DFT results

Mg6ZrO8 (#225); PBEsol; calculated bandgap energy 4.3 eV
HgZnSe2 (Pna21), (100) surface, 14.3 Å film; Stillinger-Weber (force field); γ_surf 0.6 J m-2
aluminum orthoarsenate (AlAsO4) (#152); HSE06; calculated minimum vertical band gap 6.368 eV
Ba2NiRhBi4 (#38); r2SCAN+rVV10; unscreened Drude plasma energy 3.03 eV; minimum unscreened ħω_p over polarizations 2.27 eV; energy of the lowest plasmon mode 11.43 eV; −ε1/ε2 at 633 nm 0.09; solar-weighted absorptance of an optically thick sample 47 %; visible light transmission (VLT) through a 10 nm film 35 %